Within first-order quasi-harmonic phonons in HSE06 (with r2SCAN's k-mesh correction), SrLa2O4 [Fd-3m] is found to have a mean linear thermal expansion at 300 K by HSE06 of 7.8 10⁻⁶/K, a mean linear thermal expansion from 300 to 1000 K by HSE06 of 8.6 10⁻⁶/K, a mean Grüneisen parameter at 300 K by HSE06 of 1.18, a thermal pressure coefficient at 300 K by HSE06 of 2.18 MPa/K, a Reuss bulk modulus at 300 K by HSE06 of 92.4 GPa and a heat capacity at constant pressure at 300 K by HSE06 of 154.7 J/(mol K). CrRh2Pt8 [#12] was studied in r2SCAN meta-GGA, where its energy above hull equals 8 meV/atom, its cohesive energy equals 5.57 eV/atom, its states at Fermi level equals 1.19 per eV per atom, its unenhanced Sommerfeld coefficient equals 30.8 mJ/(mol K²), its density equals 18.45 g/cm³ and its formation energy with spin-orbit coupling equals -0.130 eV/atom. Within r2SCAN meta-GGA, La2AgIn7 [#99] is found to have an energy above hull of 64 meV/atom, a cohesive energy of 3.18 eV/atom, a states at Fermi level of 0.28 per eV per atom, an unenhanced Sommerfeld coefficient of 6.6 mJ/(mol K²) and a density of 7.39 g/cm³. LaIrPd [#74] was studied in PBEsol+DMFT, where its electronic heat capacity coefficient γ equals 4.338 mJ/(mol K²).